GGA-PBEsol run on tetragonal B2Cr3 (space group P4/mbm) finished: unit-cell volume (10 atoms) = 86.90 Å³
SevenNet-0 (machine-learned potential) run on monoclinic AlGa6N7 (space group C2/m) finished: unit-cell volume (Z = 2) = 266.7 Å³
r2SCAN+D4 run on monoclinic SSiTe (space group P21/c) finished: unit-cell volume (Z = 4) = 354.7 Å³
vdW-DF2 run on rhombohedral BGa4P5 (space group R3m) finished: unit-cell volume (hexagonal axes, 30 atoms) = 608.1 Å³
r²SCAN run on tetragonal CdO7Si2Sr2 (space group P-421m) finished: unit-cell volume (Z = 2) = 357.5 Å³
HSE run on ludwigite-type BCu2FeO5 finished: unit-cell volume = 353.9 Å³, number of formula units Z = 4
GGA-PBEsol run on orthorhombic GeMoV2 (space group Ama2) finished: unit-cell volume (16 atoms) = 217.6 Å³
r²SCAN run on cubic Cu2NTa3 (space group P4132) finished: unit-cell volume (24 atoms) = 324.2 Å³, volume per atom = 13.51 Å³
rVV10 run on orthorhombic HRhS2 (space group Pmn21) finished: unit-cell volume = 130.3 Å³, number of atoms in the cell = 8, volume per atom = 16.28 Å³
r2SCAN+U run on monoclinic FNbO3Zn (space group P21/m) finished: unit-cell volume (12 atoms) = 147.0 Å³, volume per atom = 12.25 Å³
HSE run on cubic Fr2I6InLu (space group Fm-3m) finished: unit-cell volume = 2033 Å³, number of atoms in the cell = 40
r²SCAN run on orthorhombic PtSn3Ta2 (space group Pmma) finished: unit-cell volume = 1816 Å³, number of atoms in the cell = 72, volume per atom = 25.22 Å³
GGA-PBEsol run on tetragonal CdPbRb2Te4 (space group P42/mcm) finished: unit-cell volume = 551.9 Å³, number of atoms in the cell = 16
r2SCAN+rVV10 run on monoclinic Mo3O9Rb (space group C2/m) finished: unit-cell volume (Z = 4) = 717.1 Å³
GGA-PBE run on B2 CoFe (remark: doubtful: the cells may differ in a second way, such as a distortion that only some of them made, so their differences needn't come from the stated change) finished: unit-cell volume (Z = 1) = 23.03 Å³
LDA run on trigonal C2HfNZr2 (space group P3m1) finished: unit-cell volume (6 atoms) = 72.56 Å³, volume per atom = 12.09 Å³